First-principles data

formula  space group  system  functional  result
PbTb2Te  R-3m  temperature: 300  Boltzmann equation in r²SCAN  mean width of the phonons, as a share of their frequency, at 300 K by the Boltzmann equation in r2SCAN 0.60 %; share of the lattice thermal conductivity that is tunnelling between modes at 300 K by the Boltzmann equation in r2SCAN 0.86 %
CrLiO2  Pnma  temperature: 300, grain: 20  Boltzmann equation in r²SCAN  mean width of the phonons, as a share of their frequency, at 300 K by the Boltzmann equation in r2SCAN 1.18 %; share of the lattice thermal conductivity that is tunnelling between modes at 300 K by the Boltzmann equation in r2SCAN 3.00 %
CrBS3  R-3c  temperature: 300  Boltzmann equation in r²SCAN+rVV10  mean width of the phonons, as a share of their frequency, at 300 K by the Boltzmann equation in r2SCAN 0.59 %; share of the lattice thermal conductivity that is tunnelling between modes at 300 K by the Boltzmann equation in r2SCAN 1.28 %
Hg3MgSe4  P-43m  -  Boltzmann equation in r²SCAN  mean width of the phonons, as a share of their frequency, at 300 K by the Boltzmann equation in r2SCAN 10.38 %
TaHfCeO6  P312  temperature: 300  Boltzmann equation in r²SCAN  mean width of the phonons, as a share of their frequency, at 300 K by the Boltzmann equation in r2SCAN 2.12 %; share of the lattice thermal conductivity that is tunnelling between modes at 300 K by the Boltzmann equation in r2SCAN 4.73 %